| Crystal | Symmetry | Theory | Remark | Result |
|---|---|---|---|---|
| Cs2MnCoI6 | P-3m1 | PBEsol | another spin order may be lower | total magnetic moment per formula unit 2.0 μ_B |
| Ni2Cu | P-3m1 | r2SCAN | - | magnetic moment 1.30 μB/formula unit |
| Ba3Mo2O9 | R-3c | r2SCAN+rVV10 | - | magnetic moment 0.00 μB per formula unit |
| Y2NiBi4 | P-4m2 | r2SCAN+rVV10 | - | magnetic moment 0.00 μB per formula unit |
| TaNiCo2Cu2 | Imm2 | PBEsol | another spin order may be lower | total magnetic moment per formula unit 1.25 μ_B |
| In3AsSe3 | Pmm2 | r2SCAN | - | total spin moment 0.00 μB per formula unit |
| VW4Ge2Si | I4/mcm | r2SCAN | - | M_tot 0.00 μB per formula unit |
| TaNi4B2 | Cmmm | r2SCAN | - | M_tot 0.61 μB per formula unit |
| CePdP | P63/mmc | r2SCAN | - | total spin moment 1.01 μB per formula unit |
| CeIr2Ge2 | P4/nmm | r2SCAN | - | net magnetic moment 0.81 μB per formula unit |
| Sc2ZrN | Immm | r2SCAN | - | net magnetic moment 0.00 μB per formula unit |
| Ti2Ir2Co2ZnAl | P-4m2 | r2SCAN | other calculations of this phase find no net moment | magnetic moment 1.07 μB per formula unit |
| Re3Fe3AlGa | Fmmm | optPBE-vdW | another spin order may be lower | total magnetic moment per formula unit 5.72 μB |
| LaYCu2Ge2H2 | P-3m1 | r2SCAN | - | net magnetic moment 0.00 μB per formula unit |
| CsTbS2 | R-3m | HLE17 | other calculations of this phase find no net moment | net moment per formula unit 6.0 μB |
| NiAl2S4 | C2/m | HSE06 | - | net magnetic moment 0.00 μB/formula unit |